Calculated properties

Ta5NbC6 in P-6 | BLYP | unit cell volume: 154.2 Å³ | number of atoms in the cell: 12 | volume per atom: 12.85 Å³
tetragonal VFe in I4/mcm, No. 140 | r2SCAN | unit cell volume (32 atoms): 405.4 Å³
orthorhombic AuCu$_{2}$Zn in Pmmm, No. 47 | PET-MAD-S 1.6 (machine-learned potential) | unit cell volume: 54.27 Å³ | number of atoms in the cell: 4
antifluorite Mg2Sn in Fm-3m | PET-OMat-S (machine-learned potential) | conventional cell volume (12 atoms): 315.2 Å³
RuNb2O7 in P21 | r²SCAN+rVV10 | unit cell volume: 235.2 Å³ | number of formula units Z: 2
orthorhombic ordered SnSe$_{0.75}$S$_{0.25}$ in Pmn2$_{1}$, No. 31 | r²SCAN+rVV10 | cell volume: 433.0 Å³ | number of atoms in the cell: 16
NaOH·3H2O in Cm | r²SCAN+rVV10 | unit cell volume: 178.6 Å³ | number of formula units Z: 2
trigonal Te$_{2}$S$_{5}$ in P3$_{1}$21, No. 152 | r²SCAN+rVV10 | cell volume: 564.5 Å³ | number of formula units Z: 3